Formula; Symmetry; Method; Result
V3Ru; Fm-3m; PET-MAD-S 1.6 (machine-learned potential); "unit cell volume 212.2 Å³; number of formula units Z 4"
In2Ga2PSb3; R-3m; HSE06; "unit cell volume (hexagonal axes) 574.1 Å³; number of atoms in the cell 24"
Ru3CN2; Amm2; r²SCAN; "unit cell volume 127.8 Å³; number of formula units Z 2"
C20H24N4O10; P-1; HSE06+D3; "unit cell volume 1075 Å³; number of formula units Z 2"
Tl3Pb2NpTe6; C2/m; r2SCAN+rVV10; unit cell volume (Z = 2) 831.4 Å³
NaCaSbCl6; P312; PET-OMat-S (machine-learned potential); "unit cell volume (Z = 1) 264.8 Å³; volume per atom 29.43 Å³"
Be2Si2P3Sb; C2; r²SCAN; "unit cell volume 294.7 Å³; number of formula units Z 2"
rock-salt ZrC; Fm-3m; GGA-PBEsol; "unit cell volume (Z = 4) 101.7 Å³; volume per atom 12.71 Å³"
K6CrP4; P6_3mc; r2SCAN+rVV10; "unit cell volume 658.2 Å³; number of formula units Z 2"
PtNi2Ga; P4/mmm; MACE-MPA-0 (machine-learned potential); unit cell volume (4 atoms) 51.42 Å³
Y2GaSn; Amm2; r²SCAN; unit cell volume (Z = 2) 205.8 Å³
Al5P2AsSb2; I-4m2; HISS; "unit cell volume 480.0 Å³; number of formula units Z 2"
SrSnZr2O6; P4/mmm; PBE+U; unit cell volume (10 atoms) 145.4 Å³
In(OH)3; R-3; r²SCAN; "unit cell volume (hexagonal axes) 760.2 Å³; number of atoms in the cell 84; volume per atom 9.050 Å³"
Al4P3Sb; R3m; r2SCAN+SOC; "unit cell volume (hexagonal axes) 541.3 Å³; number of atoms in the cell 24; volume per atom 22.55 Å³"
Mg2Zn3STe4; R3m; LDA; "unit cell volume (hexagonal axes) 828.7 Å³; number of atoms in the cell 30"